First-principles data

[DFT-PBEsol] orthorhombic Be2Mg3Se2Te3 in Imm2: ΘD (elastic) = 233.1 K
[DFT (r2SCAN)] orthorhombic AuSi in Cmcm: formation energy from the elements = -0.01 eV atom⁻¹
[evGW0@r2SCAN] rhombohedral Ca2Ga4O9Sr in R32: theoretical band gap Eg = 4.56 eV
[DFT-PBEsol] monoclinic BrCaI2K (010) in P21/m, 9.1 Å film: theoretical smallest direct gap = 3.896 eV
[DFT (r2SCAN)] orthorhombic AgCu2Zn in Pmmn: Cu 3d partial density of states at the Fermi level per eV per Cu atom = 0.073, Ag 4d partial density of states at the Fermi level per eV per Ag atom = 0.040, Zn 3d partial density of states at the Fermi level per eV per Zn atom = 0.006
[DFT (r2SCAN)] orthorhombic SrAl3CmO7 in Cmm2: ΔE to next VB (same spin) = 0.01 eV
[DFT (r2SCAN)] tetragonal FeMn2Ni in P4mm: shortest Fe–Ni bond length = 2.46 Å, shortest Mn–Ni bond length = 2.55 Å, shortest Mn–Fe bond length = 2.60 Å
[r2SCAN+rVV10] monoclinic CaCuDyTe3 in P21/m: hole effective mass along b = 0.22 mₑ, hole effective mass mh* at 21° to the [101] axis = 2.1 mₑ, hole effective mass mh* at 12° to the [10−1] axis = 6.6 mₑ
[hybrid DFT (HSE06)] Y2Mn3NiSi4 in P-4m2: theoretical band gap Eg = 0.00 eV
[HSE06 with spin–orbit coupling] Ge/GaAs0.625P0.25Sb0.125 on MgS(110): VBO (first layer relative to the second layer) = 0.487 eV, theoretical Eg(first layer) = 0.713 eV, theoretical Eg(second layer) = 1.33 eV
[r2SCAN+rVV10 with HSE06 band edges] rhombohedral CdCl2(0001)/trigonal TiS2(0001) heterointerface, lattice match 2: VBO (film relative to the substrate) = -2.66 eV, CBO (film relative to the substrate) = 1.58 eV
[r2SCAN-L] ScW2B6 in P6/mmm (remark: doubtful): density of electronic states g(E) within roughly 0.2 eV on either side of the Fermi level = 0.393 states/eV per atom